PET-OMat-S (machine-learned potential) run on AlRhH6 (aluminum rhodium hydride) (R-3m) finished: formation energy per atom = 0.23 eV per atom